BaRhIn$_{4}$ (Cmcm) was studied in r²SCAN, where its volume-normalized absorption cross section of a small nanosphere in water (400–700 nm) equals 22 μm²/μm³ and its volume-normalized absorption cross section of a small nanosphere in water (700–1350 nm) equals 4.2 μm²/μm³.